{"compound": "BaNiO3-type barium titanium trisulfide", "method": "DFT (r2SCAN)", "density [g/cm³]": 4.02, "energy above competing phases [meV/atom]": 13, "cohesive energy [eV/atom]": 5.05, "states at Fermi level [per eV per atom]": 0.05}
{"compound": "Co1 F6 Pt1", "space_group": "No. 148", "expt.": "density 6.09 g/cm³ (LiSbF6 type, powder)", "method": "DFT (r2SCAN)", "density [g/cm³]": 6.23, "energy above competing phases [meV/atom]": -101, "cohesive energy [eV/atom]": 3.80}